Calculations on a configurationally random alloy of Ta0.25Nb0.75S2 (P6_3/mmc) with r2SCAN+rVV10 yield a mean sizes of spin moments in atomic spheres (Nb) of 0.28 μB and a mean sizes of spin moments in atomic spheres (Ta) of 0.19 μB. Calculations on SrMnNiP2 (I-4m2) with r2SCAN meta-GGA yield a wavelength (dip in reflectance) of 490 nm and a reflectance (dip in reflectance) of 32 %. With r2SCAN+rVV10, we obtain for C4H13Na5O16P2 (C2/c) an elastic constant (C44) of 20.0 GPa, an elastic constant (C55) of 17.5 GPa, an elastic constant (C66) of 6.2 GPa, an elastic constant (C15) of -3.9 GPa, an elastic constant (C25) of 1.0 GPa and an elastic constant (C35) of 0.9 GPa. With r2SCAN with spin–orbit coupling, we obtain for electron carriers in anti-K2NiF4-type Ca4As2O a Seebeck coefficient at 600 K (doping 1e+18 per cm³) of -460 μV/K, a Seebeck coefficient at 600 K (doping 1e+19 per cm³) of -266 μV/K and a Seebeck coefficient at 600 K (doping 1e+20 per cm³) of -106 μV/K. With r2SCAN+rVV10, we obtain for C32H32ClN4O4Ru2 (I-4) a bulk modulus of 16 GPa. Calculations on Cu3TlK2F12 (C2/m) with r2SCAN meta-GGA yield a volume of 14.8 Å³ per atom. With r2SCAN meta-GGA, we obtain for Zn2Hg4S3Se3 (P3m1) a lattice constant a of 4.131 Å, a lattice constant c of 20.66 Å, a density of 6.887 g/cm³ and a mean distance to the nearest neighbour of 2.504 Å. With r2SCAN+rVV10, we obtain for Cr2SeSI2 (P2_1/m) an energy of formation of -0.80 eV per atom. With r2SCAN+rVV10, we obtain for a film of fcc Al(100) on stannite Cu2CdGeTe4(001) a shortest distance across of 2.51 Å and an interface dipole of -0.18 eV. With HSE06 hybrid DFT, we obtain for the Sn3Ba2O8(110) surface (C2/m) (terminated by O over O and Ba, from the bulk band edges) a surface electron affinity of 2.28 eV. Calculations on Sn3Li4Se8 (R-3m) with HSE06 hybrid DFT yield a theoretical band gap of 1.10 eV. Calculations on the cubic SrSe(100)/cubic PbSe(100) heterojunction, coincidence cell 2 with r2SCAN+rVV10 with HSE06 band edges yield a valence offset (film less substrate) of -0.782 eV and a conduction offset (film less substrate) of 1.85 eV. Calculations on aragonite-type lanthanum borate with HSE06 hybrid DFT yield a theoretical band gap of 6.68 eV. Calculations on MgMoN2 (P63/mmc) with r2SCAN meta-GGA yield a highest mode slope of 3.4 cm-1/GPa, a highest mode Gruneisen parameter of 1.13, a least Gruneisen parameter of modes from 50 cm-1 of 1.05 and a bulk modulus of 264 GPa. Calculations on Gd2HfS5 (Pnma) with r2SCAN meta-GGA yield a bulk over shear modulus of 1.84, a longitudinal sound speed of 4.83 km/s, a transverse sound speed of 2.71 km/s, a mean sound speed of 3.02 km/s, a Debye temperature of 328 K and a minimum lattice thermal conductivity of 0.76 W/(m K). With r2SCAN+U, we obtain for NbCo2Sr3O9 (C2) a field gradient Vzz (Co) of 10.2 ×10²¹ V/m², a field gradient's asymmetry (Co) of 0.17, a quadrupole coupling size (Co) of 104 MHz, a highest NQR line (Co) of 22.2 MHz, a field gradient Vzz (Nb) of -1.57 ×10²¹ V/m² and a field gradient's asymmetry (Nb) of 0.70. With PBE0, we obtain for a La dopant on a Ca site adjacent to an Y dopant on a Ca site in fluorite calcium fluoride (remark: the host may rearrange around La_Ca–Y_Ca(-1); the host may rearrange around Y_Ca(-1)) a binding energy (positive if they attract) (La_Ca(0) + Y_Ca(-1) → La_Ca–Y_Ca(-1)) of 1.22 eV. With r2SCAN with HSE06 band edges, we obtain for an O vacancy in Ta7BiO19 (P-6c2) (Wyck. 4h, x/a = 1/3, y/b = 2/3, z/c = 0.17) (remark: further charges may be stable) an emission width at 300 K (hole capture at charge +1) of 0.68 eV. With r2SCAN+rVV10, we obtain for a film of cubic LaNi2(111) on hexagonal Ru(0001) a work of separation of 3.28 J/m², a shortest distance across of 2.53 Å and a contact potential of -1.96 eV. Calculations on Nb4AuC2S (P-6m2) with r2SCAN meta-GGA yield a plasma frequency of 3.68 eV, a rms Fermi velocity of 4.52 ×10⁵ m/s, a resistivity times mean free path of 17.7 ×10⁻¹⁶ Ω m², a lowest plasma frequency of 2.76 eV, a highest plasma frequency of 4.06 eV and a resistivity times mean free path along best axis of 14.7 ×10⁻¹⁶ Ω m². Calculations on RhLaTeO6 (P-31c) with r2SCAN meta-GGA yield a mean Bader basin volume (La) of 19.3 Å³, a mean Bader basin volume (Rh) of 12.1 Å³, a mean Bader basin volume (Te) of 8.7 Å³ and a mean Bader basin volume (O) of 13.9 Å³. With r2SCAN meta-GGA, we obtain for Sn2InAgBa (I-4m2) a mean interband ε2 from 800 to 2500 nm of 29. Calculations on MoZr2Te2 (I4/mmm) with optB86b-vdW yield a density of 7.57 g/cm³, an energy above competing phases of 161 meV/atom and a states at Fermi level of 0.56 per eV per atom. With r2SCAN shifted to the HSE06 gap, we obtain for Tl2SnP2O8 (P-3) a refractive index at long wavelengths of 1.80, an electronic permittivity of 3.25, a refractive index at 589 nm of 1.84, a birefringence at long wavelengths of 0.010, a birefringence at 589 nm of 0.014 and a Abbe number of 33. With r2SCAN with spin–orbit coupling, we obtain for electron carriers in cesium hydroxide (CsOH) (Pnma) a highest power factor over relaxation time (300 K) of 9.6 ×10¹⁰ W/(m K² s), a highest power factor over relaxation time (600 K) of 24 ×10¹⁰ W/(m K² s) and a highest power factor over relaxation time (900 K) of 39 ×10¹⁰ W/(m K² s). With MACE-MPA-0 (machine-learned potential), we obtain for Mg5CdPt4Au2 (I4/mmm) a lowest optical phonon at the zone centre (negative if imaginary) of 53.83 cm⁻¹. Calculations on Mg3Al2Se6 (R3) with r2SCAN+rVV10 (remark: without LO-TO splitting) yield a top optical phonon of 365 cm⁻¹. With r2SCAN+rVV10, we obtain for RbNaB2Br8 (R-3) a distance to the next valence band of 0.00 eV. Calculations on rubidium aluminium sulfate (RbAl(SO4)2) (C2/m) with r2SCAN meta-GGA yield a hole mass (along b) of 1.4 m_e, a hole mass (at 2° from [10−1]) of 8.2 m_e and a hole mass (at 3° from [101]) of 33 m_e. With r2SCAN meta-GGA, we obtain for AuPtSr2 (P2_1/m) a colour CIELAB (L*) of 71, a colour CIELAB (a*) of 0.00, a colour CIELAB (b*) of 4 and a colour CIELAB (C*) of 4. With r2SCAN meta-GGA, we obtain for MgZrGa2 (P4/mmm) a volume of 17.8 Å³ per atom. With r2SCAN meta-GGA, we obtain for NbOsO4 (I4_1md) a volume of 11.2 Å³ per atom.